First-principles data

Task: estimate the GGA-PBEsol result for Sc2S2Se [Immm, orthorhombic].
Answer: unit cell volume (10 atoms) 219.7 Å³

Task: estimate the r²SCAN result for Na3Sc2RuO6 [C2/m, monoclinic].
Answer: volume of the conventional unit cell (24 atoms) 271.0 Å³

Task: estimate the GGA-PBEsol result for Ru7Si2O12 [C2/c, monoclinic].
Answer: cell volume (Z = 4) 869.0 Å³

Task: estimate the GGA-PBEsol result for TaGa2 [P4/mmm, tetragonal].
Answer: cell volume (Z = 1) 60.18 Å³

Q: What does PET-OMat-S (machine-learned potential) give for Au4NBr [P-43m]?
A: The volume of the unit cell is 140.3 Å³ and the number of atoms in the cell is 6.

Task: estimate the vdW-DF2 result for Sr2ZnGeN [P21/m, monoclinic].
Answer: conventional cell volume (Z = 2) 252.2 Å³

Task: estimate the MACE-MPA-0 (machine-learned potential) result for RbMgP3O6 [R3, rhombohedral].
Answer: unit cell volume (hexagonal axes, 33 atoms) 566.6 Å³

Q: What does rev-vdW-DF2 give for Sn2TiS5Se [P3m1, trigonal]?
A: The unit cell volume is 200.2 Å³ and the number of atoms in the cell is 9.

Q: What does GGA-PBEsol give for CuY2ScN [P4/mmm, tetragonal]?
A: The unit-cell volume is 95.66 Å³ and the number of formula units Z is 1.

Q: What does r²SCAN give for CsNbTeO6 [P312, trigonal]?
A: The volume of the unit cell is 165.0 Å³ and the number of formula units Z is 1.

Task: estimate the r²SCAN result for Ca2La7Ni3N9 [C2/m, monoclinic].
Answer: unit cell volume 724.5 Å³ and number of atoms in the cell 42

Q: What does PET-OMat-S (machine-learned potential) give for Ga6NP2As3 [P3m1, trigonal]?
A: The unit cell volume (12 atoms) is 249.0 Å³.

Task: estimate the r²SCAN result for AgGe2As3 [Cc, monoclinic].
Answer: volume of the unit cell 573.5 Å³ and number of atoms in the cell 24

Q: What does GGA-PBEsol give for YAl2N3 [Amm2]?
A: The volume of the conventional unit cell (24 atoms) is 296.7 Å³ and the volume per atom is 12.36 Å³.

Q: What does MACE-MPA-0 (machine-learned potential) give for CaTe [P63/mmc, hexagonal]?
A: The cell volume V (Z = 2) is 160.6 Å³ and the volume per atom is 40.16 Å³.

Task: estimate the PET-OMat-S+D3(BJ) (machine-learned potential) result for C18H10Br2N2O4 [P21/c, monoclinic].
Answer: cell volume (72 atoms) 756.4 Å³

Q: What does r²SCAN give for Y6GaSi2 [P-62m, hexagonal]?
A: The volume of the unit cell (Z = 1) is 232.7 Å³ and the volume per atom is 25.85 Å³.

Q: What does r2SCAN+rVV10 give for GdCd7Zn8AsTe7Se8 [Cm, monoclinic]?
A: The cell volume V (Z = 2) is 1801 Å³.

Task: estimate the r²SCAN result for Sc2CdSi2 [P4/mbm].
Answer: volume of the conventional unit cell (Z = 2) 185.0 Å³

Q: What does r²SCAN give for NaLiMg2F6 [Amm2, orthorhombic]?
A: The volume of the unit cell is 208.5 Å³ and the number of formula units Z is 2.

Task: estimate the mBEEF result for Zr3MoIr2 [Cmmm, orthorhombic].
Answer: unit cell volume 210.6 Å³, number of atoms in the cell 12 and volume per atom 17.55 Å³

Task: estimate the r2SCAN+rVV10 result for Zr5Te4 [I4/m, tetragonal].
Answer: conventional cell volume (Z = 2) 451.1 Å³

Task: estimate the r²SCAN result for K3CaIrH6 [P312, trigonal].
Answer: unit-cell volume (11 atoms) 312.8 Å³ and volume per atom 28.44 Å³

Q: What does EAM (force field) give for TiMo [Pm-3m, cubic]?
A: The volume of the unit cell is 32.75 Å³ and the number of atoms in the cell is 2.

Task: estimate the HSE result for PbRhO3 [P63/mmc, hexagonal].
Answer: cell volume 133.0 Å³, number of formula units Z 2 and volume per atom 13.30 Å³

Q: What does SevenNet-l3i5+D3(BJ) (machine-learned potential) give for CaSnO3 [Pnma, orthorhombic]?
A: The unit cell volume is 251.8 Å³ and the number of formula units Z is 4.

Q: What does r²SCAN give for MgAu2GeSe4 [I-42m, tetragonal]?
A: The unit cell volume (16 atoms) is 408.0 Å³.

Task: estimate the HSE result for Ca4BiSb3O14 [C2/m].
Answer: unit cell volume 576.0 Å³ and number of atoms in the cell 44

Task: estimate the optB86b-vdW result for TaNbTe2S2 [P-3m1, trigonal].
Answer: cell volume V 270.7 Å³ and number of atoms in the cell 12

Task: estimate the SevenNet-l3i5 (machine-learned potential) result for Bi2NClI2 [P-4m2, tetragonal].
Answer: cell volume (6 atoms) 173.3 Å³ and volume per atom 28.89 Å³

Q: What does SevenNet-0 (machine-learned potential) give for AgBC4As4 [P-43m, cubic]?
A: The unit-cell volume (Z = 1) is 373.0 Å³.

Task: estimate the r²SCAN result for Lu3AlO6 [Cmc21, orthorhombic].
Answer: unit cell volume (40 atoms) 496.0 Å³